Simulation summary

We ran vdW-DF-C09 on ScLaO3 (P-6m2) and found that its hole mass (harmonic mean over directions) is 1.473 m_e, its shear modulus (Hill average) is 35.14 GPa, its Young's modulus (Hill average) is 95.66 GPa, its elastic constant C11 is 151.6 GPa and its elastic constant C12 is 106.2 GPa. When zinc-blende ZnS (biaxially strained by -0.8% in the (001) plane) is calculated with r2SCAN, the hole mass (harmonic mean over directions) is 0.400 m_e, the energy relative to the unstrained cell is 0.697 meV/atom and the mean in-plane stress, positive in tension is -0.736 GPa. When unstrained ZnS (zincblende, F-43m) is measured, the hole mass is 0.59 m_e (300 K). When AlScN2 (R3m) is calculated with PBEsol (remark: doubtful), the hole mass (harmonic mean over directions) is 2.230 m_e. We ran PBEsol on NaBiF6 (Fm-3m) (on the lattice of NaSbF6) (remark: doubtful) and found that its hole mass (harmonic mean over directions) is 4.236 m_e. We ran LAK on LuGaO3 (P63/mmc) and found that its hole mass (harmonic mean over directions) is 1.123 m_e. We ran PBE on ZnBeS2 (P3m1) and found that its hole mass (harmonic mean over directions) is 0.562 m_e, its shear modulus (Hill average) is 43.11 GPa, its Young's modulus (Hill average) is 109.4 GPa, its elastic constant C11 is 133.7 GPa and its elastic constant C12 is 51.77 GPa. We ran PBEsol on Al2TaNbO8 (Pnc2) (+1.5% biaxial strain in the (100) plane, other dimensions held) and found that its hole mass (harmonic mean over directions) is 1.462 m_e, its energy relative to the unstrained cell is 7.221 meV/atom and its mean in-plane stress, positive in tension is 7.980 GPa. When Zn3Mg4O7 (R3m) (at 8 gigapascals) is calculated with mBJ, the hole mass (harmonic mean over directions) is 1.579 m_e. We ran LAK on Cs3As2I9 (P-3m1) (remark: doubtful) and found that its hole mass (harmonic mean over directions) is 1.257 m_e. We ran PBE on SnSiO4 (I-4) (remark: doubtful) and found that its hole mass (harmonic mean over directions) is 4.705 m_e. When Sn4Se5S3 (Cm) (biaxially strained by -2% in the (010) plane) is calculated with r2SCAN, the hole mass (harmonic mean over directions) is 0.681 m_e, the energy relative to the unstrained cell is 6.239 meV/atom and the mean in-plane stress, positive in tension is -1.889 GPa. When Sb3AsSe3 (R3m) (+1.2% [1-100] uniaxial strain) is calculated with PBE+D3(BJ) (remark: doubtful), the hole mass (harmonic mean over directions) is 0.759 m_e. We ran PBE on PtS (P42/mmc) (-0.75% [001] uniaxial strain) and found that its hole mass (harmonic mean over directions) is 0.436 m_e, its energy relative to the unstrained cell is 0.603 meV/atom and its uniaxial stress, positive in tension is -1.353 GPa. We ran PBEsol on BeTe (F-43m) (-1% [111] uniaxial strain) and found that its hole mass (harmonic mean over directions) is 0.276 m_e, its shear modulus (Hill average) is 41.67 GPa, its Young's modulus (Hill average) is 102.3 GPa, its energy relative to the unstrained cell is 0.924 meV/atom and its uniaxial stress, positive in tension is -1.202 GPa. We ran LDA on rock-salt RbF (Fm-3m) (at 3 gigapascals) and found that its hole mass (harmonic mean over directions) is 1.905 m_e. When GeSiC2 (R3m) (biaxially strained by +0.8% in the (0001) plane) is calculated with PBE, the hole mass (harmonic mean over directions) is 0.374 m_e, the energy relative to the unstrained cell is 2.116 meV/atom and the mean in-plane stress, positive in tension is 3.597 GPa. When ZnMgO2 (P-4m2) (biaxially strained by -2% in the (100) plane) is calculated with SCAN, the hole mass (harmonic mean over directions) is 0.937 m_e, the energy relative to the unstrained cell is 6.726 meV/atom and the mean in-plane stress, positive in tension is -4.431 GPa. When Al3PAs2 (P3m1) (biaxially strained by +2% in the (10-10) plane) is calculated with PBEsol, the hole mass (harmonic mean over directions) is 0.259 m_e, the energy relative to the unstrained cell is 8.017 meV/atom and the mean in-plane stress, positive in tension is 2.876 GPa. When cubic perovskite TaKO3 (at 15 gigapascals) is calculated with PBEsol (remark: doubtful), the hole mass (harmonic mean over directions) is 1.375 m_e. When CuAu-ordered AlGaN2 is calculated with TPSS, the hole mass (harmonic mean over directions) is 0.492 m_e. When YKS2 (R-3m) is calculated with WC, the hole mass (harmonic mean over directions) is 0.541 m_e. When HfSiC2 (P3m1) is calculated with LDA, the hole mass (harmonic mean over directions) is 0.786 m_e, the shear modulus (Hill average) is 64.00 GPa, the Young's modulus (Hill average) is 171.6 GPa, the elastic constant C11 is 298.9 GPa and the elastic constant C12 is 106.2 GPa. We ran r2SCAN on SnCoNa2O4 (C2/m) (biaxially strained by +2% in the (001) plane) (remark: doubtful) and found that its hole mass (harmonic mean over directions) is 7.879 m_e. We ran PW91 on SnSi3S8 (C2) (shear strain of +5.4% between the [010] and [001] directions) (remark: doubtful) and found that its hole mass (harmonic mean over directions) is 1.538 m_e. When WHfO5 (Pmn21) (at 16 gigapascals) is calculated with PBE (remark: doubtful), the hole mass (harmonic mean over directions) is 1.392 m_e. When AlGa2Sb3 (I-4m2) is calculated with RPBE+D3, the hole mass (harmonic mean over directions) is 0.088 m_e. When SnPbCs2F6 (P4/mmm) is calculated with mBJ, the hole mass (harmonic mean over directions) is 0.372 m_e. When Au2S (Pn-3m) is calculated with rSCAN, the hole mass (harmonic mean over directions) is 0.487 m_e. We ran GLLB-SC on a two-dimensional crystal of MoWSSe3 (Cm) (layer count 1) and found that its hole mass (harmonic mean over directions) is 0.503 m_e. We ran LDA on CuAu-ordered GaAlAs2 (P-4m2) and found that its hole mass (harmonic mean over directions) is 0.162 m_e. When ZnCdMgS3 (P3m1) is calculated with PBE, the hole mass (harmonic mean over directions) is 0.461 m_e. We ran PBE on rock-salt LiCl (Fm-3m) (remark: doubtful) and found that its hole mass (harmonic mean over directions) is 1.156 m_e.